Simulation summary

Task: estimate the DFT (r2SCAN) result for Hf (P6₃/mmc, #194).
Answer: energy above the hull (EAH) 55 meV/atom, cohesive energy per atom 6.31 eV per atom, density of states at the Fermi energy 1.04 per eV per atom, bare Sommerfeld coefficient 2.46 mJ/(mol K²), density 13.17 g/cm³ and spin-orbit-corrected formation energy per atom 0.054 eV per atom
Measurements on Hf (hexagonal, P63/mmc) find a cohesive energy of 6.44 eV per atom and a density of 13.31 g/cm³ (298 K). Measurements on Hf (α, A3, P63/mmc) find a Sommerfeld coefficient of 2.21 mJ/(mol K²).

Task: estimate the DFT (r2SCAN) result for the Y-Cu-Zn compound YCu₆Zn₆ (Immm, #71).
Answer: energy above the hull (EAH) 20 meV/atom, cohesive energy per atom 2.99 eV per atom, density of states at the Fermi energy 0.39 per eV per atom, bare Sommerfeld coefficient 12.1 mJ/(mol K²) and density 7.93 g/cm³

Task: estimate the DFT (r2SCAN) result for the La-Cu-Ga compound LaCu₃Ga₂ (Cmmm, #65).
Answer: energy above the hull (EAH) 14 meV/atom, cohesive energy per atom 3.94 eV per atom, density of states at the Fermi energy 0.39 per eV per atom, bare Sommerfeld coefficient 5.58 mJ/(mol K²) and density 7.81 g/cm³

Q: What does DFT (r2SCAN) give for the Nb-Pd-Cu compound NbPd₆Cu₅ (Cmmm, #65)?
A: The energy above the hull (EAH) is 9 meV/atom, the cohesive energy per atom is 4.43 eV per atom, the density of states at the Fermi energy is 0.33 per eV per atom, the bare Sommerfeld coefficient is 9.5 mJ/(mol K²) and the density is 10.57 g/cm³.

Q: What does DFT (r2SCAN) give for VRhZn (P4/nmm)?
A: The energy above the hull (EAH) is 6 meV/atom, the cohesive energy per atom is 4.28 eV per atom, the density of states at the Fermi energy is 0.47 per eV per atom, the bare Sommerfeld coefficient is 3.33 mJ/(mol K²) and the density is 9.06 g/cm³.

Task: estimate the DFT (r2SCAN) result for Ag4Zn (I4/m).
Answer: energy above the hull (EAH) 16 meV/atom, cohesive energy per atom 2.60 eV per atom, density of states at the Fermi energy 0.26 per eV per atom, bare Sommerfeld coefficient 3.05 mJ/(mol K²) and density 9.91 g/cm³

Q: What does DFT (r2SCAN) give for the Mg-Ni-Ga compound MgNi₂Ga₅ (Immm, #71)?
A: The energy above the hull (EAH) is 111 meV/atom, the cohesive energy per atom is 3.36 eV per atom, the density of states at the Fermi energy is 0.34 per eV per atom, the bare Sommerfeld coefficient is 6.32 mJ/(mol K²) and the density is 6.55 g/cm³.

Q: What does DFT (r2SCAN) give for Sc2Pd6B (Fm-3m)?
A: The energy above the hull (EAH) is 0.0 meV/atom, the cohesive energy per atom is 5.12 eV per atom, the density of states at the Fermi energy is 1.01 per eV per atom, the bare Sommerfeld coefficient is 21.51 mJ/(mol K²) and the density is 9.11 g/cm³.

Task: estimate the DFT (r2SCAN) result for the Pd-Bi compound Pd₃Bi₄ (C2/m, #12).
Answer: energy above the hull (EAH) 17 meV/atom, cohesive energy per atom 3.31 eV per atom, density of states at the Fermi energy 0.38 per eV per atom, bare Sommerfeld coefficient 6.30 mJ/(mol K²), density 11.57 g/cm³ and spin-orbit-corrected formation energy per atom -0.190 eV per atom

Task: estimate the DFT (r2SCAN) result for Sc2Ir5AlSi2 (P4/mbm).
Answer: energy above the hull (EAH) 45 meV/atom, cohesive energy per atom 6.67 eV per atom, density of states at the Fermi energy 0.28 per eV per atom, bare Sommerfeld coefficient 6.5 mJ/(mol K²), density 12.5 g/cm³ and spin-orbit-corrected formation energy per atom -0.986 eV per atom

Q: What does DFT (r2SCAN) give for the Co-Zn-In compound CoZnIn (Pmmm, #47)?
A: The energy above the hull (EAH) is 90 meV/atom, the cohesive energy per atom is 2.83 eV per atom, the density of states at the Fermi energy is 0.28 per eV per atom, the bare Sommerfeld coefficient is 2.01 mJ/(mol K²) and the density is 7.78 g/cm³.

Task: estimate the DFT (r2SCAN) result for scandium manganese palladium carbide (Sc₂MnPdC) (P4/mmm, #123).
Answer: energy above the hull (EAH) 0.0 meV/atom, cohesive energy per atom 5.22 eV per atom, density of states at the Fermi energy 0.44 per eV per atom, bare Sommerfeld coefficient 5.15 mJ/(mol K²) and density 5.59 g/cm³

Task: estimate the DFT (r2SCAN) result for the Y-Cu-Ga compound YCu₄Ga₈ (I4/mmm, #139).
Answer: energy above the hull (EAH) 57 meV/atom, cohesive energy per atom 3.48 eV per atom, density of states at the Fermi energy 0.29 per eV per atom, bare Sommerfeld coefficient 8.7 mJ/(mol K²) and density 7.55 g/cm³

Task: estimate the DFT (r2SCAN) result for A15 V₃Au.
Answer: energy above the hull (EAH) 0.0 meV/atom, cohesive energy per atom 4.48 eV per atom, density of states at the Fermi energy 1.23 per eV per atom, bare Sommerfeld coefficient 11.60 mJ/(mol K²), density 9.97 g/cm³ and spin-orbit-corrected formation energy per atom -0.158 eV per atom

Q: What does DFT (r2SCAN) give for scandium niobium carbide (Sc₅NbC₄) (C2/m, #12)?
A: The energy above the hull (EAH) is 18 meV/atom, the cohesive energy per atom is 6.35 eV per atom, the density of states at the Fermi energy is 0.32 per eV per atom, the bare Sommerfeld coefficient is 7.5 mJ/(mol K²) and the density is 4.07 g/cm³.

Q: What does DFT (r2SCAN) give for TbRuSi (Pnma)?
A: The energy above the hull (EAH) is 17 meV/atom, the density of states at the Fermi energy is 0.74 per eV per atom, the bare Sommerfeld coefficient is 5.22 mJ/(mol K²) and the density is 8.92 g/cm³.

Task: estimate the DFT (r2SCAN) result for the Ni-Cu-Zn compound Ni₃Cu₄Zn₂ (C2/m, #12).
Answer: energy above the hull (EAH) 47 meV/atom, cohesive energy per atom 3.67 eV per atom, density of states at the Fermi energy 0.51 per eV per atom, bare Sommerfeld coefficient 10.80 mJ/(mol K²) and density 9.09 g/cm³

Task: estimate the DFT (r2SCAN) result for lanthanum ruthenium gallium boride (LaRu₂Ga₂B) (P4/mmm, #123).
Answer: energy above the hull (EAH) 0.0 meV/atom, cohesive energy per atom 5.41 eV per atom, density of states at the Fermi energy 0.24 per eV per atom, bare Sommerfeld coefficient 3.36 mJ/(mol K²) and density 8.23 g/cm³

Q: What does DFT (r2SCAN) give for the La-Co-Cu compound La₂CoCu (P4/mmm, #123)?
A: The energy above the hull (EAH) is 84 meV/atom, the cohesive energy per atom is 4.15 eV per atom, the density of states at the Fermi energy is 0.79 per eV per atom, the bare Sommerfeld coefficient is 7.40 mJ/(mol K²) and the density is 7.06 g/cm³.

Q: What does r2SCAN+rVV10 give for palladium tin selenide (PdSn₄Se₃) (Pm, #6)?
A: The energy above the hull (EAH) is 116 meV/atom, the cohesive energy per atom is 3.68 eV per atom, the density of states at the Fermi energy is 0.19 per eV per atom, the bare Sommerfeld coefficient is 3.52 mJ/(mol K²), the density is 6.86 g/cm³ and the spin-orbit-corrected formation energy per atom is -0.367 eV per atom.

Task: estimate the DFT (r2SCAN) result for the Cr-Ru-Rh compound Cr₂RuRh (Pmmn, #59).
Answer: energy above the hull (EAH) 55 meV/atom, cohesive energy per atom 4.70 eV per atom, density of states at the Fermi energy 0.69 per eV per atom, bare Sommerfeld coefficient 6.52 mJ/(mol K²) and density 9.58 g/cm³

Q: What does DFT (r2SCAN) give for lanthanum manganese copper nitride (La₂MnCuN) (P4/mmm, #123)?
A: The energy above the hull (EAH) is 50 meV/atom, the cohesive energy per atom is 4.60 eV per atom, the density of states at the Fermi energy is 0.75 per eV per atom, the bare Sommerfeld coefficient is 8.80 mJ/(mol K²) and the density is 6.58 g/cm³.

Task: estimate the DFT (r2SCAN) result for the Zr-Nb-Al compound Zr₃NbAl₁₂ (P4mm, #99).
Answer: energy above the hull (EAH) 26 meV/atom, cohesive energy per atom 4.65 eV per atom, density of states at the Fermi energy 0.26 per eV per atom, bare Sommerfeld coefficient 9.8 mJ/(mol K²) and density 4.25 g/cm³

Q: What does DFT (r2SCAN) give for ZrCuAgAl (F-43m)?
A: The energy above the hull (EAH) is 121 meV/atom, the cohesive energy per atom is 4.25 eV per atom, the density of states at the Fermi energy is 0.32 per eV per atom, the bare Sommerfeld coefficient is 3.00 mJ/(mol K²) and the density is 7.28 g/cm³.